Simulation summary

When the (010) facet of orthorhombic Mg<sub>3</sub>B<sub>4</sub> (No. 71) is calculated with DFT (r2SCAN), the adsorption energy of H by r2SCAN is -0.82 eV, the adsorption energy of CH3 by r2SCAN is 0.60 eV and the adsorption energy of H less that of CH3 by r2SCAN is -1.42 eV.